Calculated properties

crystal	symmetry	theory	superconducting temperature by isotropic Eliashberg theory [K]
Pb$_{3}$In	Pm$\bar{3}$m, no. 221	isotropic Eliashberg theory in PBEsol	4.7
Ti2MoPdCd	I4mm	isotropic Eliashberg theory in PBEsol	0.0
YbCu2	Imma	isotropic Eliashberg theory in PBEsol	0.0
AgCu$_{4}$Sr	Cmmm, no. 65	isotropic Eliashberg theory in PBEsol	0.0
Pd$_{2}$RaAs$_{2}$	P4/mmm, no. 123	isotropic Eliashberg theory in PBEsol	0.2
RaPd2P2	P4/mmm	isotropic Eliashberg theory in PBEsol	0.0
Ir$_{2}$MgSc	Fm$\bar{3}$m, no. 225	isotropic Eliashberg theory in PBEsol	0.0
Au$_{2}$CaNaP$_{2}$	P$\bar{3}$m1, no. 164	isotropic Eliashberg theory in PBEsol	0.0
AuKGeH	P3m1, no. 156	isotropic Eliashberg theory in PBEsol	1.1
MoP	P6$_{3}$/mmc, no. 194	isotropic Eliashberg theory in PBEsol	1.0
Ag$_{5}$Ge	R32, no. 155	isotropic Eliashberg theory in r2SCAN	1.2
TcReHf	Imma, no. 74	isotropic Eliashberg theory in PBEsol	14.0
Th$_{3}$LaC$_{3}$N	Pm$\bar{3}$m, no. 221	isotropic Eliashberg theory in PBEsol	2.7
Pt2ZrAl	P63/mmc	isotropic Eliashberg theory in PBEsol	0.3
CaRh2P2	I4/mmm	isotropic Eliashberg theory in PBEsol	1.7